Simulation summary

| crystal | space group | method | result |
|---|---|---|---|
| Hf2As4O13F2 | C2 | r²SCAN+rVV10 | unit cell volume 657.3 Å³; number of formula units Z 2 |
| Cd2SSe | C2 | r2SCAN meta-GGA | unit cell volume (32 atoms) 868.2 Å³ |
| Zr5In7Al5Sn3 | F222 | DFT-LDA | unit cell volume 1573 Å³; number of atoms in the cell 80; volume per atom 19.66 Å³ |
| ZrNbMn2B8 | P2/m | r2SCAN meta-GGA | unit cell volume (24 atoms) 209.3 Å³; volume per atom 8.720 Å³ |
| AgCdF5 | C2/c | r2SCAN meta-GGA | unit cell volume (Z = 4) 429.5 Å³; volume per atom 15.34 Å³ |
| K2PbGe2Se4 | C2/m | MACE-MPA-0 (machine-learned potential) | unit cell volume 532.7 Å³; number of atoms in the cell 18 |
| Rb2HfTe3 | C2/c | r²SCAN+rVV10 | unit cell volume 976.1 Å³; number of atoms in the cell 24 |
| CsB2F7 | P2_1/m | r²SCAN0 | unit cell volume 344.2 Å³; number of formula units Z 2 |